Al4Sb3As [P-43m] was studied in revTPSS, where its cell volume V equals 222.1 Å³ and its number of formula units Z equals 1.
Within GGA-PBEsol, InAl2As3 [I-4m2, #119] is found to have a cell volume V (Z = 2) of 294.6 Å³.
Within GGA-PBE, SrBeF4 [P4/nbm, #125] is found to have a cell volume V of 153.8 Å³ and a number of atoms in the cell of 12.
Within r²SCAN, YBiTeO6 [P2_12_12_1, #19] is found to have a cell volume V (36 atoms) of 509.8 Å³.
Within GGA-PBE, CsCaSb [P4/nmm, #129] is found to have a cell volume V of 265.0 Å³ and a number of atoms in the cell of 6.
Ti2VRuN4 [P-6m2, #187] was studied in GGA-PBEsol, where its cell volume V (Z = 1) equals 73.93 Å³.
Within PET-OMat-S (machine-learned potential), Mn2Pd3Ni [C2/m, #12] is found to have a cell volume V (Z = 2) of 171.8 Å³.
Within GFN1-xTB (tight binding), B6N5P [P-62m, #189] is found to have a cell volume V (Z = 1) of 118.3 Å³ and a volume per atom of 9.861 Å³.
Nb5C2N3 [R-3m] was studied in MACE-MPA-0 (machine-learned potential), where its cell volume V (hexagonal axes, 30 atoms) equals 335.3 Å³ and its volume per atom equals 11.18 Å³.
AgAu3Ge [C2/c, #15] was studied in HSE, where its cell volume V equals 353.8 Å³ and its number of atoms in the cell equals 20.
C2N2S3 [Pnma, #62] was studied in r²SCAN+D3(BJ), where its cell volume V equals 526.6 Å³ and its number of formula units Z equals 4.
Within r²SCAN+rVV10, NaLaPo2 [R-3m, #166] is found to have a cell volume V (hexagonal axes, Z = 3) of 435.8 Å³ and a volume per atom of 36.32 Å³.